TaNbVWTe8 in Cm by DFT (r2SCAN) (remark: another spin order may be lower) → net magnetic moment 1.70 μB/formula unit
Ca2W3Si4 in P21/c by DFT (r2SCAN) → net magnetic moment 0.00 μB/formula unit
ThAu2 in P6/mmm by r2SCAN+rVV10 → net magnetic moment 0.00 μB/formula unit
TlRuO3 in P-31c by DFT (r2SCAN) → net magnetic moment 0.00 μB/formula unit
YBi2SbTe6 in P4/mmm by r2SCAN+rVV10 → net magnetic moment 0.00 μB/formula unit
cobalt trifluoride in P4/mbm by r2SCAN+U → net magnetic moment 0.00 μB/formula unit
WIrPt in Pnma by DFT (r2SCAN) → net magnetic moment 0.00 μB/formula unit
TiSb2 in I4/mcm by DFT (r2SCAN) → net magnetic moment 0.00 μB/formula unit